First-principles data

TiRh₃Zn₂ (space group Cmmm)
functional: r²SCAN
titanium 3d density of states at the Fermi energy per eV per titanium atom: 0.22
rhodium 4d density of states at the Fermi energy per eV per rhodium atom: 0.30
zinc 3d density of states at the Fermi energy per eV per zinc atom: 0.009

Ti₂InC MAX phase
functional: HSE06
a: 3.115 Å
c-axis length: 14.125 Å
experimental value: a = 3.13, c = 14.06 Å (MAX phase)

HfF4 (space group C2/c), at 300 K
functional: r²SCAN
a-axis κ_ph within one 100 nm crystallite: 2.2 W/(m K)
lattice thermal conductivity along the b axis within a single 100 nm grain: 2.1 W/(m K)
κ_L along c in a single 100 nm grain: 2.5 W/(m K)

Zr₄CuAl (space group P4/mcc)
functional: r²SCAN
rigidity modulus: 20.9 GPa
elastic modulus: 58.8 GPa
Poisson's ratio: 0.41
crystal density: 6.29 g/cm3
B: 103 GPa
universal anisotropy index (5G_V/G_R + K_V/K_R − 6): 0.74

GdCdTiSbO₇ (space group Imma)
functional: r²SCAN
oxygen 2p occupation number per atom: 5.0
band center ε_2p − E_VBM of occupied O states: -2.10 eV

reidite (ZrSiO4) (space group I41/a), Ce on Zr's site, in the growth that favours it most
functional: r2SCAN with HSE06 band edges
defect formation energy at the valence band maximum (q = 0): 0.74 eV
defect formation energy at the valence band maximum (q = -1): 4.45 eV

kuramite Cu₃SnS₄
functional: r²SCAN
plasma frequency: 2.93 eV
rms Fermi velocity ⟨v_F²⟩^(1/2): 3.61 ×10⁵ m/s
electrical resistivity times electron MFP: 21.8 ×10⁻¹⁶ Ω m²
ω_p,min: 2.90 eV
plasma frequency along the direction where it is highest: 2.94 eV
ρ_0λ along the best axis: 21.5 ×10⁻¹⁶ Ω m²

Sc₂Rh₆C (space group Fm-3m)
functional: r²SCAN
bare conduction-electron plasma energy E_p: 5.15 eV
lowest plasmon frequency: 9.86 eV
percentage of solar radiation absorbed by an opaque slab: 41 %
visible transmittance T_vis at a film thickness of 10 nm: 18 %
average interband ε₂ between 800 and 2500 nm: 35

Na₅Hf₂F₁₃ (space group C2/m), tantalum-on-hafnium substitution (TaHf)
functional: r2SCAN with HSE06 band edges
number of unpaired spins in charge state +1: 0.00
number of unpaired spins in charge state 0: 1
number of unpaired spins in charge state -1: 2

D022 titanium trialuminide
functional: r²SCAN
principal plasma energy ratio ħω_p,mid/ħω_p,max: 1
total solar absorptance of a smooth, flat surface: 47 %
T_vis (daylight, 10 nm thick film): 15 %
plasmonic FOM (−Re ε/Im ε) at 633 nm: 0.00
R at 633 nm: 50 %
reflectance contrast between polarisations at 633 nm: 10 points

MgZn2GaN3 (space group P63mc)
functional: r²SCAN
net magnetic moment μ: 0.00 μB per atom

Sr2PtAu3Ga4 (space group P-4m2)
functional: r²SCAN
plasma frequency: 5.03 eV
rms Fermi velocity ⟨v_F²⟩^(1/2): 6.76 ×10⁵ m/s
electrical resistivity times electron MFP: 13.9 ×10⁻¹⁶ Ω m²
ω_p,min: 3.33 eV
plasma frequency along the direction where it is highest: 5.69 eV
ρ_0λ along the best axis: 10.6 ×10⁻¹⁶ Ω m²

BaSrMgTaO6 (space group F-43m)
functional: r²SCAN
O atomic magnetic moment μ(O): 0.17 μB

Sc4AsSe4 (space group I4/m)
functional: r²SCAN
net magnetic moment μ: 0.00 μB per atom

melt-quenched amorphous Te-Ge-Sb (40 at.% Ge and 14 at.% Sb, balance Te)
functional: r2SCAN+rVV10
remark: a learned potential made the glass
mass per unit volume: 5.601 g/cm3
Young's modulus E: 28.334 GPa
mean coordination number ⟨r⟩: 2.967
average nearest-neighbor bond length: 2.726 Å
ΔE_form: 0.070 eV per atom

Bi₃InO₆ (space group R-3), fluorine-on-oxygen substitution (FO), on the 18f position with (x, y, z) = (0.06, 0.2, 0.39)
functional: HSE06
(+/-) level relative to the valence band maximum: 2.71 eV
(+/-) level's depth below the conduction band minimum: 0.67 eV

Pt3Sn(111) on MgSiN2(100) (β-NaFeO2 structure)
functional: r2SCAN+rVV10
equilibrium interface separation d_eq: 2.25 Å

P4₂/mnm TaO₂(100) on a R-3c AlF₃(01-12) substrate
functional: r2SCAN+rVV10
minimum atom–atom distance between film and substrate: 1.88 Å
interfacial dipole energy: -2.41 eV

YAl₃C₃ (space group P6₃/mmc), p-type carriers
functional: HSE06 + spin-orbit coupling
Seebeck coefficient α for a doping density of 1e+19/cm³ at 900 K: 324 μV K⁻¹
Seebeck coefficient α for a doping density of 1e+20/cm³ at 900 K: 184 μV K⁻¹
Seebeck coefficient α for a doping density of 1e+21/cm³ at 900 K: 87 μV K⁻¹

MgNb₂Pd₉ (space group P4/mmm)
functional: r²SCAN
450 nm reflectance: 60 %
550 nm reflectance: 65 %
633 nm reflectance: 64 %
650 nm reflectance: 64 %

Cu₂GaF₆ (space group Pnnm)
functional: r2SCAN + spin-orbit coupling
net spin magnetization: 0.10 T

Mn₃Ge₅ (space group P-4n2)
functional: r²SCAN
E_f: 0.04 eV per atom

RbPu2Br6 (space group P-31m)
functional: r2SCAN+U
mean atomic volume: 41.5 Å³/atom

Ag₅AsSe₄ (space group P1), conduction electrons
functional: r2SCAN + spin-orbit coupling
remark: The undoped crystal's own electrons and holes change the coefficient by 10 μV/K or more up to 10¹⁸ per cm³ at 900 K, and the second set's often at heavier doping and lower temperature too. Those values hang on the gap, and on giving electrons and holes the same relaxation time. r2SCAN usually makes a gap too narrow. HSE06 gives these bands a gap of 1.52 eV
largest ratio of power factor to scattering time at room temperature: 12 ×10¹⁰ W/(m K² s)
largest ratio of power factor to scattering time at 600 K: 31 ×10¹⁰ W/(m K² s)
largest ratio of power factor to scattering time at 900 K: 47 ×10¹⁰ W/(m K² s)